Computed values

MACE-MPA-0 (machine-learned potential) predicts that ScPdNiIn [F-43m] has a lowest optical phonon at the zone centre (negative if imaginary) of 95.36 cm⁻¹.
DFT-LDA predicts that monoclinic Ti2HgCl4 [C2/m] (P = 0.5 GPa) has a lowest optical phonon at the zone centre (negative if imaginary) of 19.83 cm⁻¹.